First-principles data

| Compound | Symmetry | Case | Method | Remark | Result |
|---|---|---|---|---|---|
| tetragonal carbon diselenide | P4_2/mnm, no. 136 | at a pressure of 3 GPa | HISS | doubtful | hole mass (harmonic mean over directions) 0.522 m_e |
| monoclinic Ge3 N8 Si2 Sn1 | Pm, no. 6 | - | DFT (r2SCAN) | - | hole mass (harmonic mean over directions) 1.427 m_e; highest zone-centre vibration of the computed cell 1009 cm⁻¹; energy of mixing from SnSi5N8 and SnGe5N8 in the Pm structure -2.970 meV/atom |
| orthorhombic Cd1 Se3 Sn1 Zn1 | Imm2, no. 44 | - | HLE17 | doubtful | hole mass (harmonic mean over directions) 1.178 m_e |
| hexagonal C3 Si2 Ti1 | P6_3mc, no. 186 | - | SOGGA11 | - | hole mass (harmonic mean over directions) 0.754 m_e; shear modulus (Hill average) 53.44 GPa; Young's modulus (Hill average) 147.3 GPa; elastic constant C11 396.1 GPa; elastic constant C12 119.2 GPa |
| Rb3NbSe2Te2 | Fmm2 | - | r2SCAN+rVV10+SOC | - | hole mass (harmonic mean over directions) 1.019 m_e |
| trigonal Ga2 In1 N4 Y1 | P3m1, no. 156 | - | DFT (LDA) | - | hole mass (harmonic mean over directions) 0.688 m_e |
| monoclinic Ba1 Cu1 La1 Se3 | P2_1/m, no. 11 | - | DFT (PBEsol) | - | hole mass (harmonic mean over directions) 1.220 m_e |
| Mg3Zn3Se4Te2 | P3m1 | on the lattice of Mg3Cd3Se4Te2 | AM05 | - | hole mass (harmonic mean over directions) 0.467 m_e |